DFT results

| formula | symmetry | case | theory | remark | result |
|---|---|---|---|---|---|
| sinoite (disilicon dinitride oxide) | - | In_Si, growth conditions most conducive to defect formation | r2SCAN with HSE06 band edges | further charges may be stable | defect formation energy with E_F halfway between the VBM and CBM 2.77 eV |
| orthorhombic Ca2SnO4(010)/orthorhombic Zn2SnO4(001) [spinel (100)] interface | - | - | r2SCAN+rVV10 | - | work of separation W_sep 2.85 J m⁻²; minimum distance across the interface d_min 2.05 Å; interface dipole (ID) -1.94 eV |
| C32H26O6 | #2 | - | r2SCAN+rVV10 | - | m_e* at 10° from a 1.9 m0; effective electron mass at 13° to the ab-plane normal 3.9 m0; m_e* at 15° from b 5.8 m0 |
| Cu3TaS3Se | #160 | - | PET-MAD-S 1.6 (machine-learned potential) | - | B_0 39 GPa |
| cubic Si(100)/cubic Cu3TaS4(100) interface | - | - | r2SCAN+rVV10 | - | minimum distance across the interface d_min 2.22 Å |
| W4Se3Te5 | #8 | - | rev-vdW-DF2 | - | atomic volume 23.8 A^3/atom |
| FeNi2P | #62 | - | r2SCAN meta-GGA | - | spontaneous magnetization 0.81 T; spin polarization at the Fermi level -7 % |
| WMo2O6 | P42/mnm | - | r2SCAN+U | - | magnetic moment 0.00 μB/atom |
| Ag2MnP2S6 | #15 | - | r2SCAN+rVV10 | - | mean atoms-in-molecules (AIM) basin volume for Ag 21.1 Å^3; mean atoms-in-molecules (AIM) basin volume for Mn 11.9 Å^3; mean atoms-in-molecules (AIM) basin volume for P 11.3 Å^3; mean atoms-in-molecules (AIM) basin volume for S 25.0 Å^3 |
| CuIn3P2Te2 | #115 | - | r2SCAN meta-GGA | - | r2SCAN electronic dielectric constant 11.34 |
| γ-glycine (C2H5NO2) | #144 | at p = 4 GPa | HSE06+BSE | - | lowest direct exciton binding energy 3.092 eV; n(589 nm) with excitonic effects 1.709 |
| ScCu3Ga2 | #194 | - | r2SCAN meta-GGA | - | electric field gradient (EFG) V_zz at scandium nuclei -0.95 ×10²¹ V/m²; Sc-site field-gradient asymmetry parameter 0.00; unsigned quadrupole coupling constant (QCC) of Sc 5.03 MHz; highest Sc NQR frequency 1.08 MHz; electric field gradient (EFG) V_zz at gallium nuclei 5.26 ×10²¹ V/m²; Ga-site field-gradient asymmetry parameter 0.00 |
| Ba3Sn | #176 | - | r2SCAN meta-GGA | - | B_0 11 GPa |
| InGa2AlO6 | #15 | - | DD-RSH-CAM with spin-orbit coupling | - | computed bandgap energy 5.38 eV |
| Mg5VCl12 | C2/m | - | r2SCAN+U+rVV10 | - | atomic volume 22.0 A^3/atom |
| 211 MAX phase Ti2AlC | - | isolated Ir solute atom | r2SCAN meta-GGA | it replaces Al | dissolution energy at saturation 1.76 eV; volume difference relative to the pure host -5.0 Å³ per solute atom |
| LiCdAs | #186 | - | DFT (PBEsol) | - | atomic volume 20.1 A^3/atom |
| Sc3Ni3Zn | #63 | - | r2SCAN meta-GGA | - | elastic shear modulus 37.2 GPa; Young's modulus 100 GPa; Poisson's ratio 0.35; mass density 5.60 g/cm³; incompressibility K 112 GPa; universal anisotropy index (5G_V/G_R + K_V/K_R − 6) 0.28 |
| YAl6Si18O2N30 | #1 | - | r2SCAN shifted to the HSE06 gap | - | long-wavelength index of refraction 2.21; high-frequency dielectric constant 4.88; zero-frequency electronic birefringence Δn(0) 0.566; birefringence at a wavelength of 589 nm 1.039; photon energy at which the direct absorption coefficient reaches 1 μm⁻¹ 1.12 eV; computed offset of the absorption onset above the band gap 0.01 eV |
| Sr4GeN4 | #14 | - | r2SCAN meta-GGA | - | average on-site harmonic force constant for strontium 112 N/m; average on-site harmonic force constant for germanium 334 N/m; average on-site harmonic force constant for nitrogen 147 N/m |
| InGa3P3Sb | #156 | biaxially strained by -0.8% in the (11-20) plane | DFT-LDA | - | elastic strain energy 1.242 meV/atom; mean in-plane stress (negative in compression) -1.104 GPa |
| NaLaAuSb | #216 | - | PET-OMat-S (machine-learned potential) | - | enthalpy of formation -0.76 eV per atom |
| Ag2Bi2PdO6 | #12 | - | r2SCAN meta-GGA | - | band gap pressure coefficient -20.4 meV/GPa; computed volumetric deformation potential of the energy gap 0.68 eV; computed V(∂E_g^dir/∂V) -0.07 eV; incompressibility K 33.2 GPa |
| Cu2SnTe2 | C2/c | - | r2SCAN+rVV10 | - | formation energy relative to the convex hull 116 meV/atom; E_coh 3.39 eV per atom; mass density 6.41 g/cm³; SOC-corrected formation energy -0.032 eV per atom |